crystal	space group	functional	unit cell volume (Z = 2) [Å³]
thorium oxytelluride	P4/nmm	rev-vdW-DF2	129.6